Simulation summary

When PtC10N2H10Cl2 (space group P-1) is calculated with r²SCAN+rVV10, the average atomic basin volume of nitrogen from Bader analysis is 11.7 Å^3, the average atomic basin volume of hydrogen from Bader analysis is 6.1 Å^3, the average atomic basin volume of platinum from Bader analysis is 20.9 Å^3, the average atomic basin volume of carbon from Bader analysis is 10.6 Å^3 and the average atomic basin volume of chlorine from Bader analysis is 31.4 Å^3.